DFT results

MnIr3 (space group P63/mmc) by r2SCAN -> DOS at E_F 0.95 per eV per atom
Zr₄Ni (space group P1̄, #2) by r2SCAN -> DOS at E_F 1.01 per eV per atom
V₆IrGa (space group Amm2, #38) by r2SCAN -> DOS at E_F 0.37 per eV per atom
YPt₂Si₂ (space group I4/mmm, #139) by r2SCAN -> DOS at E_F 0.54 per eV per atom
LiFeAs (space group P4/nmm, #129) by r2SCAN -> DOS at E_F 0.076 per eV per atom
Hf₄ZrC₄ (space group I4/m, #87) by r2SCAN -> DOS at E_F 0.21 per eV per atom
Ce₂Np₂S₇ (space group Imm2, #44) by r2SCAN -> DOS at E_F 0.77 per eV per atom
Tb₂MnGa₆ (space group Fm3̄m, #225) by r2SCAN -> DOS at E_F 0.24 per eV per atom
Sc₄Rh₂Cu (space group R3̄m, #166) by r2SCAN -> DOS at E_F 0.62 per eV per atom
Cu₄AgBi (space group F4̄3m, #216) by r2SCAN -> DOS at E_F 0.16 per eV per atom
La₄Cu₂Au₅ (space group P2/m, #10) by r2SCAN -> DOS at E_F 0.71 per eV per atom
CuAu₁₂Al₆ (space group R3̄, #148) by r2SCAN -> DOS at E_F 0.36 per eV per atom
Sr₂Ni₃P₃ (space group Immm, #71) by r2SCAN -> DOS at E_F 0.45 per eV per atom
ZrIn₂Al (space group P4/mmm, #123) by r2SCAN -> DOS at E_F 0.47 per eV per atom
Y₂MgPd₅Zn₂ (space group P4/mbm, #127) by r2SCAN -> DOS at E_F 0.44 per eV per atom
SrZn₄ (space group I4/mmm, #139) by r2SCAN -> DOS at E_F 0.48 per eV per atom
TlAg₂TcBr₈ (space group P1̄, #2) by r2SCAN+rVV10 -> DOS at E_F 0.10 per eV per atom
Y₂MgIn₉ (space group P4/mmm, #123) by r2SCAN -> DOS at E_F 0.43 per eV per atom
SrCa2Au3 (space group Cmmm) by r2SCAN -> DOS at E_F 0.67 per eV per atom
Y₃GeTe₂ (space group C2/c, #15) by r2SCAN+rVV10 -> DOS at E_F 0.31 per eV per atom
YbCuPb (space group P63/mmc) by r2SCAN -> DOS at E_F 0.80 per eV per atom
Pd₈Ag₂Al (space group C2/m, #12) by r2SCAN -> DOS at E_F 0.77 per eV per atom
ZrPdAs₂ (space group P4/nmm, #129) by r2SCAN -> DOS at E_F 0.58 per eV per atom
Y2Ir4CuP3 (space group P-4m2) by r2SCAN -> DOS at E_F 0.30 per eV per atom